DFT results

Q: What does r2SCAN+U give for monoclinic Mg2O8Ru3 (C2/m)?
A: The unit cell volume (Z = 2) is 298.0 Å³.